Task: estimate the r²SCAN+U+rVV10 result for C6H12MnO14P2 (space group P-1).
Answer: energy separation between the spin-up and spin-down valence band maxima 1.09 eV and absolute difference between majority- and minority-spin CBM energies 0.00 eV

Q: What does DFT (r2SCAN) give for RbZn(HSeO3)2Cl (space group P2/c)?
A: The K0 is 27 GPa.

Task: estimate the DFT (r2SCAN) result for Y2MgRh3 (space group P-3m1).
Answer: bare Drude plasma energy 4.41 eV, minimum principal-axis bare plasma energy ħω_p,min 4.18 eV, position of the lowest plasmon resonance 12.01 eV, LSPR quality factor −ε′/ε″ (λ = 633 nm) 0.56, solar absorptance of an opaque sample 39 % and visible light transmission (VLT) through a 10 nm film 38 %

Task: estimate the r²SCAN+U result for a random alloy of Ni0.333Cu0.667Nb2O6 (space group Pbcn).
Answer: atomic volume 11.3 Å³ per atom

Task: estimate the r²SCAN+rVV10 result for CsTlSn2Cl6 (space group C2/c).
Answer: E_hull 36 meV atom⁻¹, cohesive energy of the solid 3.24 eV atom⁻¹, volumetric mass density 4.02 g/cm³ and E_form (SOC) -1.422 eV atom⁻¹

Task: estimate the r²SCAN+rVV10 result for beta-WSnO4.
Answer: electron band mass 4.29 m_e

Task: estimate the DFT (r2SCAN) result for La2Ni3InGe4 (space group P-4m2).
Answer: zz component of the La electric-field-gradient tensor in its principal axis system 5.24 ×10²¹ V/m², asymmetry parameter η of the La EFG tensor 0.62, absolute value of the nuclear quadrupole coupling constant of lanthanum 26.1 MHz, highest La NQR frequency 5.37 MHz, zz component of the In electric-field-gradient tensor in its principal axis system -5.03 ×10²¹ V/m² and asymmetry parameter η of the In EFG tensor 0.00

Q: What does r²SCAN+U give for Co3O3(PO4) (space group R3m)?
A: The electron band mass is 25.00 m_e.

Task: estimate the r²SCAN+rVV10 result for P2/c InNbO4(010) on P21 Te2O5(001).
Answer: interface separation energy 1.13 J/m^2, d_min (film–substrate) 2.10 Å and interfacial dipole -0.309 eV

Task: estimate the r²SCAN+rVV10 result for As4S3 (space group P63mc).
Answer: formation enthalpy -0.08 eV atom⁻¹

Q: What does hybrid DFT (HSE06) give for K2CuMnCl6 (space group I4/mmm)?
A: The calculated lowest direct bandgap is 1.61 eV.

Q: What does DFT (r2SCAN) give for HfZr2Bi (space group I-4)?
A: The zz component of the Hf electric-field-gradient tensor in its principal axis system is -16.3 ×10²¹ V/m², the asymmetry parameter η of the Hf EFG tensor is 0.45, the absolute value of the nuclear quadrupole coupling constant of hafnium is 1328 MHz, the highest Hf NQR frequency is 279 MHz, the zz component of the Bi electric-field-gradient tensor in its principal axis system is 15.2 ×10²¹ V/m² and the asymmetry parameter η of the Bi EFG tensor is 0.15.

Q: What does r²SCAN+rVV10 give for Y8Ge3SbTe4 (space group R-3m)?
A: The Y 4d PDOS per atom integrated over occupied states is 2.0, the Ge 4s PDOS per atom integrated over occupied states is 1.4, the centroid of the occupied Ge 4s PDOS (EF = 0) is -8.17 eV, the Ge 4p PDOS per atom integrated over occupied states is 3.3, the centroid of the occupied Ge 4p PDOS (EF = 0) is -1.73 eV and the Sb 5s PDOS per atom integrated over occupied states is 1.5.

Q: What does r²SCAN with HSE06 band edges give for a K-on-Ba substitution in BaZrF6 (space group Cmme) (remark: further charges may be stable)?
A: The ZPL energy for electron capture by the 0 charge state is 6.19 eV, the Franck–Condon shift for electron capture at charge 0 is 3.08 eV, the mean phonon energy Eph for capture of an electron by the 0 charge state is 50 meV, the Huang–Rhys factor (lower bound) for electron capture in the 0 charge state is 61.0, the classical barrier for nonradiative electron capture in the 0 charge state is 0.79 eV and the peak photon energy emitted if electron capture by the 0 charge state is radiative is 3.11 eV.

Q: What does DFT (PBEsol) give for a Si-on-C substitution (site 3 of 3) in CrZrTaC3 (space group Imm2) (1 of 15 replaced)?
A: The lattice constant a is 3.166 Å, the unit-cell edge length b is 4.573 Å, the lattice constant c is 9.200 Å and the atomic volume change ΔΩ/Ω0 is 2.577 %.

Task: estimate the hybrid DFT (HSE06) result for Cd3O2 (space group Cc).
Answer: calculated VBM–CBM gap 1.34 eV

Q: What does r²SCAN+rVV10 give for a film of Ta(110) on ZrO2(110) (polar orthorhombic hafnia structure) (remark: this method failed a lab check: a work of adhesion's change between two substrates)?
A: The work of interfacial separation per unit area is 2.37 J/m^2, the Wad (capped at 2γ_metal) is 2.37 J/m^2 and the contact angle (CA) is 99.8 deg.

Q: What does r²SCAN with HSE06 band edges give for a Zr contact on ZnS(110) (remark: this method failed a lab check: a barrier's change between two contacts on one III–V crystal; this method failed a lab check: a barrier's change between two nitrides or other such compounds on Si or Ge)?
A: The electron barrier height is 0.867 eV and the hole barrier height is 2.49 eV.

Q: What does r²SCAN+rVV10 and r²SCAN give for Mg3CdSe4 (space group P-43m) (remark: signs depend on the cell's orientation)?
A: The piezoelectric stress coefficient e14 is 0.24 C m⁻².

Q: What does r²SCAN+rVV10 give for a random alloy of LaTe0.733Bi0.267 (space group Fm-3m)?
A: The formation enthalpy is -1.71 eV atom⁻¹.

Q: What does DFT (r2SCAN) give for CaH4C4O6 (space group C2221) (at 300 K)?
A: The median heat-carrier speed is 2.6 km/s.

Task: estimate the hybrid DFT (HSE06) result for RbK5Bi2 (space group P3m1).
Answer: calculated lowest direct bandgap 0.52 eV and calculated fundamental gap including spin–orbit effects 0.00 eV

Task: estimate the DFT (LDA) result for Sc2MnNi (space group P4/mmm) (remark: doubtful).
Answer: atomic volume 14.6 Å³ per atom

Task: estimate the DFT (r2SCAN) result for Ti3NbMn8 (space group P3m1).
Answer: magnetization M 0.00 μ_B/atom

In experiments on ZnGa2O4 (spinel, Fd-3m), the bulk modulus is 233 GPa.
Q: What does MACE-MPA-0 (machine-learned potential) give for ZnGa2O4 (space group Imma)?
A: The K0 is 173 GPa.

Task: estimate the r²SCAN+U result for m = 8 monophosphate tungsten bronze W4O10(PO4).
Answer: W 5d PDOS per atom integrated over occupied states 3.0, centroid of the occupied W 5d PDOS (EF = 0) -6.49 eV, P 3p PDOS per atom integrated over occupied states 1.0, centroid of the occupied P 3p PDOS (EF = 0) -7.50 eV, O 2p PDOS per atom integrated over occupied states 4.9 and centroid of the occupied O 2p PDOS (EF = 0) -5.03 eV

Q: What does r²SCAN+U give for TlBaUBr6 (space group P-31c)?
A: The E_hull is 64 meV atom⁻¹ and the volumetric mass density is 4.65 g/cm³.

Task: estimate the r²SCAN+rVV10 result for SrRhBi2 (space group P4/nmm).
Answer: volume dependence of the magnetic moment, ∂ln m/∂ln V 0.76 and bulk modulus of elasticity 47.9 GPa

Q: What does HSE06, on the structure from r²SCAN+U, of the electrons alone, at long wavelengths give for KFeO2 (space group Pna2_1)?
A: The birefringence δ is 0.012 and the refractive index is 1.861.

Task: estimate the DFT (r2SCAN) result for PtSn3S8 (space group R-3m).
Answer: lowest zone-centre optic mode frequency (negative when imaginary) 71.91 cm^-1, orientation-averaged phonon thermal conductivity at 300 K 9.182 W/mK, phonon thermal conductivity κph in the plane normal to c at 300 K 8.229 W/mK, phonon thermal conductivity along the c-axis at 300 K 11.09 W/mK and isotropic average of the lattice thermal conductivity tensor at 300 K in the absence of isotopic disorder 9.350 W/mK

Task: estimate the DFT (PBEsol) result for Cu5Al3 (space group Cmmm).
Answer: lowest zone-centre optic mode frequency (negative when imaginary) 106.3 cm^-1

Task: estimate the r²SCAN+U result for Zn2CrV3O8 (space group R-3).
Answer: hole eff. mass (ab plane) 6.7 m_e and mh* along c 4.5 m_e